cubic barium stannate
functional: AMSET without the carriers' screening of phonons (r2SCAN's bands fitted to HSE06's, with spin-orbit coupling)
share of polar phonons in the pure crystal's scattering of holes at 900 K: 97 %
ratio of the best axis's peak power factor with holes at 900 K by AMSET to the worst axis's at that doping: 1.0
peak power factor with holes at 900 K by AMSET along the best axis: 6.1 μW/(cm K²)
conductivity with 10¹⁹ holes per cm³ at 900 K by AMSET: 1 S/cm
mobility with 10¹⁹ holes per cm³ at 900 K by AMSET: 1 cm²/(V s)